- MgCdSn₂As₄ [No. 82]: Boltzmann equation in r2SCAN+rVV10 proportion of κL due to wave-like phonon tunnelling at room temperature (Boltzmann equation, r2SCAN) 0.86 %, κL anisotropy (max/min) at room temperature from the r²SCAN phonon BTE 1.06, r2SCAN BTE phonon thermal conductivity κph in the direction of poorest heat conduction at room temperature 7.56 W/(m K), average phonon linewidth-to-frequency ratio at room temperature from the Boltzmann transport equation with r2SCAN 0.97 %, average κ_lat (r2SCAN+vdW, 300 K) 7.85 W/(m K)
- SrPdTeO₆ [No. 149]: Boltzmann equation in r2SCAN+rVV10 proportion of κL due to wave-like phonon tunnelling at room temperature (Boltzmann equation, r2SCAN) 1.42 %, κL anisotropy (max/min) at room temperature from the r²SCAN phonon BTE 2.45, r2SCAN BTE phonon thermal conductivity κph in the direction of poorest heat conduction at room temperature 5.03 W/(m K), average phonon linewidth-to-frequency ratio at room temperature from the Boltzmann transport equation with r2SCAN 0.77 %, directionally averaged lattice thermal conductivity κL at room temperature from the r2SCAN phonon BTE 9.88 W/(m K)
- cristobalite-like germanium(IV) selenide [No. 122]: Boltzmann equation in r2SCAN+rVV10 proportion of κL due to wave-like phonon tunnelling at room temperature (Boltzmann equation, r2SCAN) 2.00 %, κL anisotropy (max/min) at room temperature from the r²SCAN phonon BTE 1.57, r2SCAN BTE phonon thermal conductivity κph in the direction of poorest heat conduction at room temperature 3.02 W/(m K), average phonon linewidth-to-frequency ratio at room temperature from the Boltzmann transport equation with r2SCAN 0.90 %, directionally averaged lattice thermal conductivity κL at room temperature from the r2SCAN phonon BTE 3.60 W/(m K)
- AgZn3GaS5 [P1]: Boltzmann equation in r2SCAN+rVV10 proportion of κL due to wave-like phonon tunnelling at room temperature (Boltzmann equation, r2SCAN) 3.64 %, κL anisotropy (max/min) at room temperature from the r²SCAN phonon BTE 1.40, r2SCAN BTE phonon thermal conductivity κph in the direction of poorest heat conduction at room temperature 3.95 W/(m K), average phonon linewidth-to-frequency ratio at room temperature from the Boltzmann transport equation with r2SCAN 1.70 %, directionally averaged lattice thermal conductivity κL at room temperature from the r2SCAN phonon BTE 4.58 W/(m K)
- Mg2SnSe4 [Pnma]: Boltzmann equation in r2SCAN proportion of κL due to wave-like phonon tunnelling at room temperature (Boltzmann equation, r2SCAN) 11.73 %, κL anisotropy (max/min) at room temperature from the r²SCAN phonon BTE 1.96, r2SCAN BTE phonon thermal conductivity κph in the direction of poorest heat conduction at room temperature 1.22 W/(m K), average phonon linewidth-to-frequency ratio at room temperature from the Boltzmann transport equation with r2SCAN 3.30 %, r2SCAN direction-averaged lattice thermal conductivity κL at room temperature 1.83 W/(m K)